Compound, Space group, Functional, Formation energy from the elements [eV atom⁻¹], experimental value
rhombohedral Rb4Th3O8 (rubidium thorium oxide), No. 166, PBE, -2.64, -
orthorhombic intermetallic ScPtSn, No. 62, r2SCAN, -1.03, -
tetragonal Cs2RbBr3 (cesium rubidium bromide), No. 123, r2SCAN+rVV10, -2.03, -
orthorhombic Li6NiZn2Si3 (lithium nickel zinc silicide), No. 44, PBEsol, -0.34, -
orthorhombic Y3Pt4Si4 (yttrium platinum silicide), No. 71, r2SCAN, -1.17, -
trigonal RbPd2Se3 (rubidium palladium selenide), No. 164, optB86b-vdW, -0.59, -
phenakite (beryllium silicate), -, r2SCAN, -3.01, formation enthalpy = -2159 kJ/mol (298 K)
tetragonal Fe2PtGe (iron platinum germanide), No. 119, r2SCAN, -0.13, -